Computed values

BaMgZnIn<sub>2</sub> (space group I-4m2) by r2SCAN => interband ε2 (0.5 eV) 33, interband ε2 (0.75 eV) 22, interband ε2 (1 eV) 19, interband ε2 (1.25 eV) 16, interband ε2 (1.5 eV) 13, interband ε2 (2 eV) 22
Y<sub>3</sub>Cu<sub>3</sub>Sb<sub>4</sub> (space group I-43d), yttrium on the copper site, under the most favorable growth conditions for the defect by r2SCAN with HSE06 band edges (remark: further charges may be stable) => formation energy with Fermi level in mid gap 5.74 eV
PtAg3 (space group P-6m2) by r2SCAN => resistivity times mean free path along worst axis 17.0 ×10⁻¹⁶ Ω m²
La<sub>3</sub>Pd<sub>6</sub>Cu<sub>2</sub> (space group Im-3m) by r2SCAN => formation energy -0.67 eV/atom
CuAgCdSiSe<sub>2</sub>Te<sub>2</sub> (space group P1) by r2SCAN => hole mass (harmonic mean over directions) 0.266 m_e, highest zone-centre vibration of the computed cell 382.4 cm⁻¹, energy of mixing from Cu2CdSiSe2Te2 and Ag2CdSiSe2Te2 in the C2 structure 1.383 meV/atom
CsNaGe<sub>2</sub>O<sub>5</sub> (space group P2<sub>1</sub>/c) by derived from HSE06, and from the study of self-trapping (r2SCAN, with the carrier's self-interaction removed), with any spin-orbit correction => calculated band gap, with any spin-orbit shift, less the depth of the self-trapped hole's level 2.51 eV
Y6AuSb2 (space group P-62m) by r2SCAN+rVV10 => magnetic moment 0.57 μB/atom
ZrTa4S8 (space group P63/mmc) by HSE06 => calculated band gap with spin-orbit coupling 0.00 eV